cubic PdBiSb (P2_13, no. 198) | PBEsol with the coupling to phonons | electronic specific heat coefficient γ: 3.35 mJ/(mol K²)
NaLa2FeO6 (P21/c) | GGA-PBE | density: 5.84 g/cm^3 | energy relative to competing phases: -27 meV atom⁻¹ | atomisation energy per atom: 5.74 eV atom⁻¹
rhombohedral Na2Sr(CO3)2 (R3, no. 146) | r²SCAN | formation energy: -2.09 eV atom⁻¹
tetragonal Th2PaSbO5 (001) (P4/nmm, no. 129) | r²SCAN+rVV10 | specific surface energy: 0.75 J/m^2